{"formula": "SVO₄F", "sg": "Pnma", "xc": "PBE+U", "cell volume (Z = 4) [Å³]": 360.4}